DFT results

LaHO in P4/nmm; r2SCAN+rVV10; E_form: -2.4 eV atom⁻¹
Ca2RuPdN in P4/mmm; DFT (r2SCAN); computed electronic band gap: 0.0 eV
La₅MgS₈ in I-4, No. 82; DFT (r2SCAN); mean ε2 over 800–2500 nm (interband only, no Drude term): 3.6
melt-quenched amorphous Fe₃₆Co₃₄B₃₀; DFT (r2SCAN) (remark: a learned potential made the glass); density: 7.58 g/cm3
Ca5Zn2Bi in I4/mcm; DFT (r2SCAN); smallest zinc–zinc separation d_min: 2.56 angstrom; shortest Ca–Zn bond length: 3.15 angstrom; shortest Ca–Bi bond length: 3.39 angstrom
Ce₂N₂Se in P6₃/mmc, No. 194; DFT (r2SCAN); n-type DOS effective mass: 3.9 m₀; conduction-band effective DOS at room temperature: 1.9e+20 cm^-3; energy distance from the lowest conduction band to the next: 0.00 eV; effective mass (holes): 1.4 m₀; valence band DOS mass: 3.9 m₀; 300 K effective density of valence-band states N_V: 1.9e+20 cm^-3
Cu2MgO3 in Pmmn; r2SCAN+rVV10; E_form: -1.5 eV atom⁻¹
Ag2GeO3 in P212121, C on O's site, site 4a at 0.19 0.64 0.71; DD-RSH-CAM; charge-state transition level (2+/0) referenced to the VBM: 0.99 eV; charge-state transition level (2+/0) under the CBM: 1.11 eV; charge-state transition level (0/−) referenced to the VBM: 1.95 eV; charge-state transition level (0/−) under the CBM: 0.15 eV
LaYSi in P4/nmm, No. 129; DFT (r2SCAN); worst-axis ρ_0λ: 33.6 ×10⁻¹⁶ Ω m²; spin polarization P of the electric current: 41 %
Cu₂GaSe₂S(010) in Cc, No. 9, terminated by Cu over GaSeS; DFT (r2SCAN); isotropic part of the surface stress tensor (positive for tension): 0.4 N/m
BaAl₂SiS₆ in P1, No. 1; r2SCAN shifted to the HSE06 gap; refractive index n (λ → ∞): 2.18; high-frequency dielectric constant: 4.77; refractive index at 589 nm: 2.26; birefringence Δn at long wavelengths: 0.027; birefringence Δn at 589 nm: 0.031; Abbe's number: 23
TmCo₂Ge₂ in I4/mmm, No. 139; DFT (r2SCAN); stiffness coefficient c11: 206 GPa; stiffness coefficient c12: 61.0 GPa; stiffness coefficient c13: 75.3 GPa; stiffness coefficient c33: 223 GPa; stiffness coefficient c44: 87.8 GPa; stiffness coefficient c66: 94.4 GPa
K₂HfH₆ in P-62m, No. 189, Nb(Hf) defect; hybrid DFT (HSE06); charge-state transition level (+/0) referenced to the VBM: 3.85 eV; charge-state transition level (+/0) under the CBM: 1.03 eV; charge-state transition level (0/−) referenced to the VBM: 4.14 eV; charge-state transition level (0/−) under the CBM: 0.75 eV
Hf2Co4Ga3 in C2/m; DFT (r2SCAN); computed electronic band gap: 0.0 eV
Hf₂Rh₅P in Pbam, No. 55; DFT (r2SCAN); N(E_F): 0.063 per eV per atom
C₁₄H₁₆N₁₄Zn in C2/m, No. 12, mobile electrons; r2SCAN + SOC; thermopower S with 1e+18 carriers/cm³ at 600 K: -672 uV/K; thermopower S with 1e+19 carriers/cm³ at 600 K: -474 uV/K; thermopower S with 1e+20 carriers/cm³ at 600 K: -277 uV/K; thermopower S with 1e+21 carriers/cm³ at 600 K: -93 uV/K
Be₂SnGeP₄ in I-4, No. 82, Ge(Sn) defect, in the growth that favours it most; r2SCAN with HSE06 band edges; defect formation energy at the valence band maximum (q = 0): -0.02 eV
C2/m CuAl(11-2) on Fm-3m CaO(100); r2SCAN+rVV10 (remark: this method failed a lab check: work of separation); work of separation: 1.11 J m-2
CeCoPN in P4/nmm, No. 129; r2SCAN+rVV10; density: 7.43 g/cm3; cohesive energy (E_coh): 5.74 eV atom⁻¹; electronic density of states at the Fermi level N(E_F): 0.742 per eV per atom
RbK₂(CO₃)₂ in R-3m, No. 166; DFT (r2SCAN); electron occupation of the 2p subshell per oxygen atom: 4.8; band center ε_2p − E_F of occupied O states: -3.16 eV
perovskite GdGaO₃(100)/monoclinic ScTaO₄(110) interface; r2SCAN+rVV10; work of separation: 1.96 J m-2; shortest interatomic distance across the interface: 1.93 angstrom; interface dipole: -0.605 eV
UNiGa in P-62m, No. 189; DFT (r2SCAN); imaginary part of the interband dielectric function at 0.5 eV: 54; imaginary part of the interband dielectric function at 0.75 eV: 43; imaginary part of the interband dielectric function at 1 eV: 42; imaginary part of the interband dielectric function at 1.25 eV: 38; imaginary part of the interband dielectric function at 1.5 eV: 35; imaginary part of the interband dielectric function at 2 eV: 28
Mg₂TeSe in P3m1, No. 156; r2SCAN and r2SCAN+rVV10; largest component of the Pockels tensor: 0.96 pm/V; largest product of the cubed refractive index and the Pockels coefficient: 9.91 pm/V; maximum electro-optic figure of merit n³r/ε (ε along the field): 1.32 pm/V
Pt₅AuZn₆ in Cmmm, No. 65; DFT (r2SCAN); avg. Bader vol. (Pt): 18.4 Å³; avg. Bader vol. (Au): 18.4 Å³; avg. Bader vol. (Zn): 10.3 Å³